First-principles data

formula & symmetry & theory & result \\
\hline
HfZr3O8 & P1 & GGA-PBEsol & volume of the conventional unit cell 138.9 Å³; number of formula units Z 1; volume per atom 11.58 Å³ \\
MoPt2-type CrNi$_2$ & Immm & r²SCAN & volume of the conventional unit cell 66.60 Å³; number of formula units Z 2 \\
AsCdK$_4$P & R3m & r2SCAN+rVV10 & volume of the conventional unit cell (hexagonal axes, 21 atoms) 766.6 Å³; volume per atom 36.50 Å³ \\
antifluorite dilithium selenide & - & r2SCAN+D3(BJ) & volume of the conventional unit cell (Z = 4) 207.6 Å³ \\
GeS$_4$Sr$_2$ & P2$_1$/m & r2SCAN+rVV10 & volume of the conventional unit cell 347.5 Å³; number of formula units Z 2 \\
Al$_2$As$_4$BGa & Amm2 & r²SCAN & volume of the conventional unit cell (Z = 2) 328.0 Å³ \\
Zr2PbO & P-3m1 & r²SCAN & volume of the conventional unit cell (8 atoms) 157.9 Å³ \\
GeLi$_2$PbS$_4$ & I-42m & DFT-LDA & volume of the conventional unit cell (Z = 2) 314.1 Å³; volume per atom 19.63 Å³ \\